Within optB88-vdW, beta-Ba<sub>2</sub>TiO<sub>4</sub> is found to have a unit cell volume of 497.3 Å³, a number of formula units Z of 4 and a volume per atom of 17.76 Å³.

F1 O4 V2 (Cc) was studied in r2SCAN+U, where its unit cell volume equals 397.3 Å³, its number of formula units Z equals 4 and its volume per atom equals 14.19 Å³.

K2In2S3Te (C2) was studied in DFT-r2SCAN, where its volume of the conventional unit cell equals 511.2 Å³ and its number of formula units Z equals 2.

brannerite-type ZnV2O6 (C2/m) was studied in PET-MAD-S 1.6 (machine-learned potential), where its cell volume V (18 atoms) equals 197.7 Å³.

Within DFT-PBEsol, ordered CdS<sub>0.5</sub>Te<sub>0.5</sub> (P-4m2) is found to have a volume of the conventional unit cell (4 atoms) of 117.2 Å³.

Within DFT-r2SCAN, C1 Ga4 (P-43m) is found to have a unit cell volume (Z = 1) of 79.29 Å³.

Within DFT-r2SCAN, Al8 Ir1 La2 (P4/mmm) is found to have a conventional cell volume (Z = 1) of 222.9 Å³.

Fe1 O2 Zn1 (P4/mmm) was studied in rev-vdW-DF2, where its volume of the conventional unit cell equals 40.69 Å³, its number of atoms in the cell equals 4 and its volume per atom equals 10.17 Å³.

Within DFT-PBEsol, Cu3 Fe1 Ni2 Pd1 (P1) is found to have a conventional cell volume of 81.04 Å³, a number of formula units Z of 1 and a volume per atom of 11.58 Å³.

Within DFT-r2SCAN, Cs2 Mo3 O12 Se1 (P6<sub>3</sub>) is found to have a unit-cell volume (Z = 2) of 583.2 Å³ and a volume per atom of 16.20 Å³.

Within optB88-vdW, Ru1 Zr3 (Immm) is found to have a cell volume (Z = 2) of 161.6 Å³.

Within SevenNet-l3i5 (machine-learned potential), Fe6 In1 Si1 (R-3m) is found to have a cell volume V (hexagonal axes, 24 atoms) of 300.1 Å³.